Calculated properties

We ran r2SCAN+rVV10 with HSE06 band edges on C2/c PrNbO₄ (110)/C2/c BiVO₄ (110), fit 3 (remark: 4f levels left out) and found that its VBO (PrNbO₄ − BiVO₄) is -0.933 eV and its CBO (PrNbO₄ − BiVO₄) is 1.17 eV.
We ran DFT (r2SCAN) on MnRhPtGa [#119] and found that its Fermi-level density of states is 0.16 per eV per atom.
We ran DFT (LDA) on Pb substituting for In in Cu6InO8 [Fm-3m] (1 in 4) (remark: doubtful: it includes the strain energy of another functional's geometry) and found that its energy of substitution is 1.50 eV.
We ran r2SCAN with HSE06 band edges on Co at the Sb position in BaSb₂B₂O₇ [#155] (at the defect's most favorable μ limit) and found that its energy of defect formation with the Fermi level at the gap centre is 2.21 eV.
When Ba₂Ga₂As₂P [#12] is calculated with r2SCAN+rVV10, the absorption cross section per unit volume of a small sphere in water from 400 to 700 nm is 11 μm²/μm³ and the absorption cross section per unit volume of a small sphere in water from 700 to 1350 nm is 5.2 μm²/μm³.
We ran DFT (r2SCAN) on Rb₂HfBr₄I₂ [#12] (remark: doubtful) and found that its orientationally averaged effective hole mass (harmonic average) is 3.596 m_0.
We ran r2SCAN+rVV10 on Ca₂ZrSe₄ [#55] and found that its root mean square displacement (RMSD) of Ca along the crystallographic a axis at 298 K is 0.106 Å, its rms displacement of Ca along the b axis at 298 K is 0.157 Å, its rms vibrational amplitude of calcium in the c direction at 298 K is 0.093 Å, its root mean square displacement (RMSD) of Zr along the crystallographic a axis at 298 K is 0.136 Å, its rms displacement of Zr along the b axis at 298 K is 0.099 Å and its rms vibrational amplitude of zirconium in the c direction at 298 K is 0.130 Å.
When ZrRuOsAl [#216] is calculated with DFT (r2SCAN), the minimum optical phonon frequency ω_min at the Γ point (imaginary modes negative) is 155.9 1/cm.
We ran BEEF-vdW on AlIn₂Te₂S₂ [#8] (remark: doubtful: it includes the strain energy of another functional's geometry) and found that its formation energy is -0.44 eV atom⁻¹.
We ran DFT (LDA) on manganese diboride [#166] and found that its mean density of states in a window of roughly ±0.2 eV centred on EF is 0.601 states/eV per atom.
We ran MACE-MPA-0 (machine-learned potential) on Ru₂Sb₃ [#167] and found that its V/N is 21.9 Å^3/atom.
When C₈H₆N₂O₂Se₄ [#2] is calculated with r2SCAN+D3(BJ), the crystal density is 2.764 g cm⁻³, the average nearest-neighbor distance is 1.320 Å, the lattice parameter a is 4.692 Å, the unit-cell edge length b is 6.004 Å, the unit cell dimension c is 10.57 Å and the mean radius of the first coordination shell around the selenium site is 1.853 Å.
When strontium scandate [#40] ((010) plane strained biaxially by +0.5%) is calculated with DFT (r2SCAN), the lattice parameter a is 8.795 Å, the unit-cell edge length b is 9.428 Å, the unit cell dimension c is 5.768 Å, the crystal density is 3.354 g cm⁻³, the average nearest-neighbor distance is 2.036 Å and the minimum distance from Sr to its nearest neighbors is 2.440 Å. As measured, unstrained SrSc2O4 (Pnma) has a density of 4.59 g/cm³.
We ran DFT (r2SCAN) on CaNb(BO₃)₂ [#148] and found that its hydrostatic pressure coefficient of the energy gap is -4.3 meV/GPa, its computed hydrostatic deformation potential of the gap (dE_g/dlnV) is 0.51 eV, its computed slope of the minimum direct gap vs. ln(V/V0) is 0.52 eV, its log-log slope of magnetic moment versus volume is 0.15 and its hydrostatic bulk modulus is 119 GPa.
We ran HSE06+BSE on SnCl₃Br [#31] (external pressure of 2 GPa) and found that its binding energy of the lowest zero-momentum exciton is 1.545 eV, its energy of the first bright exciton is 3.163 eV and its 589 nm refractive index with excitonic contributions included is 1.957.
When BaAgAuSnSe₄ [#5] is calculated with r2SCAN and r2SCAN+rVV10, the highest polar longitudinal optical phonon frequency is 248 1/cm.